DFT results

Calculations on PdSnGe [F-43m] with DFT-r2SCAN yield a real part of the dielectric constant at a wavelength of 633 nm of -5.6 and an optical dielectric constant (imaginary part, 633 nm) of 23.
Calculations on CuInGeSe4 [I-4] with r²SCAN+rVV10 and r²SCAN yield a Fröhlich α (electrons) of 0.271, a conduction-band polaron binding energy of 6.3 meV, an electron polaron effective mass of 0.16 m0, a dimensionless Fröhlich hole–phonon coupling constant of 0.536, a hole-polaron binding energy Eb of 13 meV and a polaron mass for holes of 0.71 m0.
Calculations on Na2BiNpO6 [P2_1/c, no. 14] with DFT-r2SCAN yield a hole mass along the b-axis of 1.1 m0, a hole effective mass at 27° from [101] of 1.3 m0 and a hole effective mass at 9° from [10−1] of 3.6 m0.
With DFT-r2SCAN, we obtain for Hf2TiW3C2 [P3m1, no. 156] (+2.25% biaxial strain in the (0001) plane, other dimensions held) a computed electronic band gap of 0.00 eV.
Calculations on KNpSn2Cl8 [P-1, no. 2] with r²SCAN+rVV10 shifted to the HSE06 gap yield a threshold energy for direct absorption of 1 per micrometer of 3.92 eV, a computed onset–gap separation (E_onset − E_gap) of 0.61 eV, a threshold energy for direct absorption of 10 per micrometer of 4.99 eV, a direct contribution to the absorption coefficient at 589 nm of 0.00 per μm and a η_max of an ideal 0.5 μm thick solar cell (direct transitions only) of 0.7 %.
With DFT-r2SCAN, we obtain for FeNiAs6 [C2/m] a shortest Fe–As bond length of 2.31 Å and a shortest Ni–As bond length of 2.36 Å.
Calculations on C9H14O5 [P2_1, no. 4] with r²SCAN+rVV10 shifted to the HSE06 gap yield a threshold energy for direct absorption of 1 per micrometer of 5.89 eV, a computed onset–gap separation (E_onset − E_gap) of 0.03 eV, a threshold energy for direct absorption of 10 per micrometer of 7.49 eV, a direct contribution to the absorption coefficient at 589 nm of 0.00 per μm and a η_max of an ideal 0.5 μm thick solar cell (direct transitions only) of 0.0 %.
With optB88-vdW, we obtain for Na2Zn2BiAs [P-4m2, no. 115] a ΔHf of -0.24 eV atom⁻¹.
With DFT-r2SCAN, we obtain for Mg3Ni2CuIn3 [P-62m, no. 189] a width of the hyperbolic region of 0.00 eV and an interband ε2 averaged over 800–2500 nm of 51.
With DFT-HSE06, we obtain for C5H12N2O [C2/c, no. 15] a computed electronic band gap of 6.06 eV.
Calculations on Ca2CdBr6 [C2/m, no. 12] with r²SCAN+rVV10 yield a me* of 0.44 m0.
Calculations on YScN2 [C2] (+2% biaxial strain in the (010) plane) with DFT-r2SCAN yield an a-axis length of 5.894 Å, a unit-cell parameter b of 9.911 Å, a c-axis length of 5.890 Å, a ρ of 4.976 g cm⁻³, a ⟨dNN⟩ of 2.309 Å and a shortest Y–neighbor distance in the first coordination shell of 2.367 Å.
With DFT-r2SCAN, we obtain for Rh2CuB [Cmcm, no. 63] an elastic tensor component C11 of 294 GPa, an elastic tensor component C12 of 194 GPa, an elastic tensor component C13 of 173 GPa, an elastic tensor component C22 of 265 GPa, an elastic tensor component C23 of 180 GPa and an elastic tensor component C33 of 429 GPa.
Calculations on EuCuScS3 [Cmcm, no. 63] with DFT-r2SCAN yield an electron effective mass along a of 0.64 m0, a c-axis electron effective mass of 1.7 m0 and a me*[010] of 1.9 m0.
With rVV10, we obtain for C26H34N4 [P-1] (at 2 GPa) a me* of 1.77 m0.
Calculations on C2H12FFeN6O8S2 [C2/c] with r²SCAN+rVV10 yield an average QTAIM charge of F of -0.73 e.
With DFT-r2SCAN, we obtain for V8Al4C3N [P-3m1] a bulk modulus K of 188 GPa.
Calculations on Na2ZrSb2Se6 [C2/m, no. 12] with r²SCAN+rVV10 shifted to the HSE06 gap yield a computed onset–gap separation (E_onset − E_gap) of 0.13 eV, a threshold energy for direct absorption of 10 per micrometer of 1.81 eV and a η_max of an ideal 0.5 μm thick solar cell (direct transitions only) of 26.0 %.
Calculations on a nearest-neighbor B_Si–Hf_Si pair in alpha-quartz silicon dioxide [P3_221, no. 154] with PBE0 (remark: the host may rearrange around B_Si–Hf_Si(+1)) yield a (+/0) charge transition level above the VBM of 0.73 eV.
With r²SCAN+rVV10 with HSE06 band edges, we obtain for cubic Bi4Si3O12(110)/tetragonal CuBS2(101) a valence band offset of Bi4Si3O12 with respect to CuBS2 of -1.62 eV.
Calculations on the (20-1) surface of Ge2SeS3 [Cm] (ending in S over Se, from the bulk band edges) with DFT-HSE06 yield a surface ionization energy of 6.84 eV.
Calculations on 1T-platinum(IV) sulfide [P-3m1, no. 164] with r²SCAN+SOC (remark: The undoped crystal's own electrons and holes change the coefficient by 10 μV/K or more up to 10¹⁸ per cm³ at 600 K and up to 10¹⁹ at 900 K, and the second set's often at heavier doping and lower temperature too. Those values, of which some even have their sign reversed, hang on the gap, and on giving electrons and holes the same relaxation time. r2SCAN usually makes a gap too narrow. HSE06 gives these bands a gap of 1.30 eV) yield a Seebeck coefficient along a at zero doping and T = 600 K of -253 μV K⁻¹, a Seebeck coefficient along a at zero doping and T = 900 K of -153 μV K⁻¹, a Seebeck coefficient along c at zero doping and T = 600 K of -271 μV K⁻¹ and a Seebeck coefficient along c at zero doping and T = 900 K of -226 μV K⁻¹.
Calculations on Ti4Mn2Si5 [Ibam, no. 72] with DFT-r2SCAN yield a titanium 3d occupation number per atom of 3.1, an EF-referenced center of mass of the occupied Ti 3d partial DOS of -1.91 eV, a manganese 3d occupation number per atom of 5.9, an EF-referenced center of mass of the occupied Mn 3d partial DOS of -2.36 eV, a silicon 3p occupation number per atom of 3.0 and an EF-referenced center of mass of the occupied Si 3p partial DOS of -3.70 eV.
With DFT-r2SCAN, we obtain for Ti2VMo [F-43m, no. 216] a ħω_p (intraband, unscreened) of 5.79 eV, a first (lowest) plasmon energy of 9.99 eV, a negative of the ratio of the real to the imaginary part of the permittivity at 633 nm of 0.12, a solar absorptance αs (opaque) of 39 %, a visible transmittance T_vis at a film thickness of 10 nm of 21 % and an interband ε2 averaged over 800–2500 nm of 30.